First-principles data

At the GGA-PBEsol level, Ge3As4 (P31c) shows a unit cell volume (28 atoms) of 680.9 Å³.